DFT results

Crystal	Symmetry	Functional	Result
CaNiGeSi2	I4mm, no. 107	DFT (LDA)	volume of the unit cell 160.2 Å³; number of atoms in the cell 10
CuPt-ordered InGaP2	R3m	DFT (PBE)	volume of the unit cell (hexagonal axes, 12 atoms) 283.1 Å³
Ba2AlOsO6	Fm-3m	DFT (r2SCAN)	volume of the unit cell 495.6 Å³; number of atoms in the cell 40
CdInAlO4	R3m	DFT (r2SCAN)	volume of the unit cell (hexagonal axes, 21 atoms) 256.7 Å³
Cr	Im-3m, no. 229	DFT (PBEsol)	volume of the unit cell (2 atoms) 22.24 Å³; volume per atom 11.12 Å³
Y2Mg3P4	P21/c, no. 14	r2SCAN+rVV10	volume of the unit cell (Z = 8) 1510 Å³
GaAlN2	R3m, no. 160	PET-MAD-S 1.6 (machine-learned potential)	volume of the unit cell (hexagonal axes) 130.9 Å³; number of formula units Z 3; volume per atom 10.91 Å³
KFeO3	R3, no. 146	DFT (PBEsol)	volume of the unit cell (hexagonal axes, Z = 6) 385.9 Å³
InNHBr	Pmn21, no. 31	HSE06+D3	volume of the unit cell (8 atoms) 125.8 Å³; volume per atom 15.72 Å³
Y2AlSi2	C2/m, no. 12	hybrid DFT (HSE06)	volume of the unit cell 202.2 Å³; number of formula units Z 2
ZrPt3Ge4	Pm	DFT (PBEsol)	volume of the unit cell 136.9 Å³; number of formula units Z 1
CrFeNi6	P4/mmm, no. 123	PET-OMat-S (machine-learned potential)	volume of the unit cell (Z = 1) 88.52 Å³
CaBeZnGe2	P4/nmm, no. 129	PET-MAD-S 1.6 (machine-learned potential)	volume of the unit cell (10 atoms) 173.3 Å³
Hf8NiCo3	P4/mmm, no. 123	PET-OMat-S (machine-learned potential)	volume of the unit cell (12 atoms) 213.3 Å³; volume per atom 17.77 Å³
BaSr3SiGe3	Pmm2, no. 25	r2SCAN+SOC	volume of the unit cell (8 atoms) 236.9 Å³
TlCu3O2	P2, no. 3	PET-MAD-S 1.6 (machine-learned potential)	volume of the unit cell 192.5 Å³; number of formula units Z 2